With SevenNet-l3i5 (machine-learned potential), we obtain for MgLu2HfO6 (space group R3) (remark: without LO-TO splitting) a highest optical phonon frequency at Γ of 641 cm-1.
Calculations on K2NiF4-type Sr2RuO4 with HSE06+D3 yield a calculated smallest direct gap of 1.64 eV.
With r²SCAN, we obtain for Ba2Au3Sn4Sb (space group P-4m2) a real part of the dielectric function at 633 nm of -3.7 and an optical dielectric constant (imaginary part, 633 nm) of 20.
With r²SCAN, we obtain for Sr3Ge2Si2 (space group Immm) a formation energy of -0.56 eV per atom.